At the r2SCAN level, Pd3Hf2Sc (#123) shows a states at the Fermi level per eV per atom of its element (Sc 3d) of 0.93, a states at the Fermi level per eV per atom of its element (Hf 5d) of 1.17 and a states at the Fermi level per eV per atom of its element (Pd 4d) of 0.27. At the r2SCAN level, YOF (yttrium oxyfluoride) (#62) (T = 600 K) shows a median free path (heat carriers) of 8.4 nm, a median speed (heat carriers) of 3.4 km/s and a median lifetime (heat carriers) of 2.1 ps. According to PET-OMAD-S (machine-learned potential), V4WSc (#216) has a bulk modulus of 165 GPa. According to r2SCAN+rVV10, PuRbSiS4 (#2) has an electron mass (at 5° from [1−10]) of 3.4 m_e and an electron mass (at 3° from [110]) of 47 m_e.